Calculated properties

## 2H-aluminum nitride, O–Zn complex (O_{N}–Zn_{Al})
PBE0 results
association energy (O_{N} (q = +1) + Zn_{Al} (q = 0) -> (O_{N}-Zn_{Al}) (q = +1), positive if bound): 0.39 eV
association energy (O_{N} (q = +1) + Zn_{Al} (q = -1) -> (O_{N}-Zn_{Al}) (q = 0), positive if bound): 1.09 eV

## β-silicon nitride (space group No. 176), Ge–Si complex (Ge_{Si}–Si_{N})
HSE06 results
remark: Ge_Si–Si_N(0) can rearrange into a lower defect; Ge_Si–Si_N can rearrange into a lower defect
association energy (neutral defects, positive if bound): 1.79 eV

## rutile germanium dioxide, vacancy–H complex (Va_{Ge}–H_{i})
PBE0 results
remark: v_Ge–H_i can rearrange into a lower defect; v_Ge(-4) may not be converged; v_Ge can rearrange into a lower defect
association energy (Va_{Ge} (q = -4) + H_{i} (q = +1) -> (Va_{Ge}-H_{i}) (q = -3), positive if bound): 3.46 eV

## cubic aluminum arsenide, Te–vacancy complex (Te_{As}–Va_{Al})
HSE06 results
remark: v_Al can rearrange into a lower defect
association energy (Fermi energy at mid-gap, positive if bound): 1.47 eV
association energy (Fermi energy at the conduction band edge, positive if bound): 1.78 eV
association energy (neutral defects, positive if bound): 2.51 eV